Within r2SCAN, MgNa2O12Si5 clinopyroxene is found to have an elastic tensor component C46 of -10.2 GPa.
Al4C4MgSr [P2/m, monoclinic] was studied in HSE06, where its computed direct band gap equals 1.90 eV.
ordered ZnGePSb0.5As0.5 [P1, triclinic] (+2.4% biaxial strain in the (001) plane) was studied in r2SCAN, where its minimum optical phonon frequency ω_min at the Γ point (imaginary modes negative) equals 77.36 cm-1.
Within Stillinger-Weber (force field), ordered Hg0.25Zn0.75S0.75Se0.25 [R3m, rhombohedral] is found to have a stiffness matrix element C44 of 23.78 GPa, a VRH Poisson's ratio of 0.347, a longitudinal wave velocity of the polycrystalline aggregate of 4.683 km/s, a polycrystalline shear wave velocity of 2.265 km/s and an elastic Debye temperature θD of 271.4 K.
Mn5V4W [P4/mmm, tetragonal] was studied in r2SCAN, where its mean atoms-in-molecules (AIM) basin volume for V equals 11.4 Å³, its mean atoms-in-molecules (AIM) basin volume for W equals 17.0 Å³ and its mean atoms-in-molecules (AIM) basin volume for Mn equals 14.0 Å³.
Within PBEsol, N3Sc2Y [Pmmn, orthorhombic] is found to have a minimum optical phonon frequency ω_min at the Γ point (imaginary modes negative) of 132.1 cm-1.
La2ReO5 [I4/m] (at 300 K) was studied in r2SCAN, where its lattice thermal conductivity equals 6.1 W m-1 K-1, its κ_lat without phonon-isotope scattering equals 6.1 W m-1 K-1, its lattice thermal conductivity at a grain size of 100 nm equals 3.5 W m-1 K-1, its phonon thermal diffusivity Dph equals 2.7 mm²/s, its heat capacity at constant volume (Cv) equals 2.24 MJ/(m³ K) and its anharmonic phonon line width in % of frequency (heat-capacity-weighted average) equals 2.7.
Within r²SCAN+rVV10, C16H12Br2N2 [Cc, monoclinic] is found to have a mean atoms-in-molecules (AIM) basin volume for C of 10.0 Å³, a mean atoms-in-molecules (AIM) basin volume for H of 6.5 Å³, a mean atoms-in-molecules (AIM) basin volume for N of 14.7 Å³ and a mean atoms-in-molecules (AIM) basin volume for Br of 36.0 Å³.
ordered CaMgSi0.75Ge0.25 [I4mm, tetragonal] (+1% biaxial strain in the (001) plane) was studied in HSE06, where its computed band gap Eg equals 0.49 eV.
Free holes in BeGeSb2 [I-42d, tetragonal] was studied in HSE06 + spin-orbit coupling, where its max. power factor/τ (T = 300 K) equals 4.6 ×10¹⁰ W/(m K² s), its max. power factor/τ (T = 600 K) equals 15 ×10¹⁰ W/(m K² s) and its max. power factor/τ (T = 900 K) equals 33 ×10¹⁰ W/(m K² s).
Within r²SCAN+DMFT at 600 K with a fixed double counting, paramagnetic, Si2Ti3 [P4/mbm, tetragonal] is found to have a charge gap of the paramagnetic DMFT solution of 0.0 eV, a DMFT mass enhancement of 1.20, a largest single-axis instantaneous local moment from dynamical mean-field theory of 1.63 μ_B and a largest long-lived local moment along one axis in paramagnetic DMFT of 0.20 μ_B.
Within DD-RSH-CAM, chlorine [I-43m, cubic] is found to have a computed band gap Eg of 7.56 eV.
AuIrPt2 [R-3m, rhombohedral] was studied in HSE06, where its computed band gap Eg equals 0.00 eV.
Br6RbTiTl2 [P-1, triclinic] was studied in r²SCAN+U+rVV10, where its magnetic moment per atom equals 0.10 μB/atom.
Within r²SCAN+U shifted to the HSE06 gap, Ca3Fe2MnO8 [P2_1, monoclinic] is found to have a nb(589 nm) of 2.35, a principal refractive index at 589 nm (36° from a) of 2.36 and a RI at 589 nm (36° from the c axis) of 2.37.
Within PET-MAD-S 1.6 (machine-learned potential), a MgPb2SSe2(100) slab [Imm2, orthorhombic] (10.2 Å film) is found to have a surface formation energy of 0.62 J m-2.
Cu3NiRh [Cc, monoclinic] was studied in r2SCAN, where its magnetic moment per atom equals 0.15 μB/atom.
Within PET-MAD-S 1.6 (machine-learned potential), Al6La2Pd [P-3m1, trigonal] is found to have a minimum optical phonon frequency ω_min at the Γ point (imaginary modes negative) of 77.21 cm-1.
Zn4InAs3 [R-3m] was studied in HSE06, where its computed band gap Eg equals 0.00 eV.
CdHgSTe [Pmm2] (+1.6% biaxial strain in the (001) plane, other dimensions held) was studied in AM05, where its computed band gap Eg equals 0.00 eV.
A N_{Ge} center in ordered Ge0.1875Si0.8125 [P1, triclinic] (site 1a at 0 0 0, in the growth that favours it most) was studied in r²SCAN with HSE06 band edges, where its formation energy ΔEf with the Fermi level at the center of the bandgap equals 3.45 eV.
Within DD-RSH-CAM, Te vacancy in SnGe3Te4 [Pmn21] (site 2a at 0 0.75 0.03) (remark: further charges may be stable; By its imaginary polar vibration the perfect crystal would distort at 0 K, and these numbers are for the undistorted form) is found to have a (2+/0) transition level below the conduction band of 0.50 eV.
Within PBEsol, Au2CsF3 [Immm, orthorhombic] (on the lattice of CsAg2F3) is found to have a minimum optical phonon frequency ω_min at the Γ point (imaginary modes negative) of -70.11 cm-1.
Within r²SCAN+rVV10, ScTe6Tl9 [I4/m, tetragonal] is found to have a per-atom electron population of the occupied Tl(6s) states of 1.8, an occupied Tl 6s band center relative to the valence band maximum of -5.21 eV, a per-atom electron population of the occupied Tl(6p) states of 1.2, a per-atom electron population of the occupied Sc(3d) states of 1.6, an occupied Sc 3d band center relative to the valence band maximum of -2.16 eV and a per-atom electron population of the occupied Te(5s) states of 1.7.
In2MoPt9 [P4/mmm, tetragonal] was studied in r2SCAN, where its Mo spin moment magnitude (with SOC) equals 0.67 μ_B.
RuAl(110) [Pm-3m]/Si2CN4(100) [Aea2] was studied in r²SCAN+rVV10 with HSE06 band edges (remark: this method failed a lab check: a barrier's change between two metals on one substrate), where its n-SBH equals 3.55 eV and its p-SBH equals 2.22 eV.
Within PBEsol, a CaCoP2Rh(100) slab [I-4m2, tetragonal] (7.8 Å film) is found to have a magnetic moment per atom of 0.00 μB/atom.
A neutral Zn vacancy in LaZnSn [P63/mmc] (Zn-rich) was studied in r2SCAN, where its formation energy before geometry optimization equals 1.29 eV.
CaF2(110) [Fm-3m] covered by RbLaO2(10-14) [R-3m], lattice match 3 was studied in r²SCAN+rVV10, where its work of separation per unit area equals 0.980 J m-2, its minimum atom–atom distance between film and substrate equals 2.26 Å and its interface dipole potential step ΔV equals -0.604 eV.
Within MACE-MPA-0 (machine-learned potential), NbRuTaV [P4mm, tetragonal] is found to have a minimum optical phonon frequency ω_min at the Γ point (imaginary modes negative) of 131.2 cm-1.
ilmenite magnesium titanate (+1% biaxial strain in the (11-20) plane) was studied in PBEsol, where its minimum optical phonon frequency ω_min at the Γ point (imaginary modes negative) equals 216.6 cm-1, its direction-averaged optical dielectric constant equals 4.744 and its direction-averaged n(0) equals 2.178. In the lab, unstrained MgTiO3 (geikielite (hexagonal), R-3) shows a refractive index of 2.19 (mean index).
HoPtGe2 [Immm] was studied in r2SCAN, where its Ge–Ge nearest-neighbor distance equals 2.37 Å, its minimum platinum–germanium bond distance d_min equals 2.47 Å and its minimum holmium–germanium bond distance d_min equals 2.98 Å.